SrPt2 (Fd-3m) | r2SCAN | cell volume (24 atoms) 479.7 Å³
GaCuY2 (Fm-3m) | PBEsol | volume of the unit cell (16 atoms) 340.4 Å³
W12TaMo (P-1) | PBE | volume of the unit cell 227.8 Å³ | number of formula units Z 1
TaPbSe2 (P-6m2) | r2SCAN | volume of the conventional unit cell 93.72 Å³ | number of atoms in the cell 4
ZnSrC2N4 (Cmcm) | SevenNet-0 (machine-learned potential) | cell volume 478.4 Å³ | number of formula units Z 4
SnAlO3 (P-31m) | PBEsol | unit cell volume 138.6 Å³ | number of formula units Z 2
NiSi (Fm-3m) | LDA | unit cell volume (Z = 4) 100.8 Å³ | volume per atom 12.59 Å³
InGeS3 (C2/m) | r2SCAN+D3(BJ) | cell volume (Z = 4) 452.6 Å³
TlSe-type TlInTe2 (I4/mcm) | PET-OMAD-S (machine-learned potential) | unit cell volume 504.6 Å³ | number of atoms in the cell 16
AlTi2N3 (R3m) | r2SCAN | conventional cell volume (hexagonal axes, 36 atoms) 356.0 Å³ | volume per atom 9.890 Å³
ZnPtMg2 (P4/mmm) | TM | unit-cell volume (4 atoms) 63.45 Å³
PtBaSi3 (I4mm) | optPBE-vdW | unit-cell volume (10 atoms) 202.5 Å³ | volume per atom 20.25 Å³